First-principles data

Calculations on Li7Sr2CuN4 (Imm2) with DFT-r2SCAN yield an atomic volume of 13.7 Å^3/atom.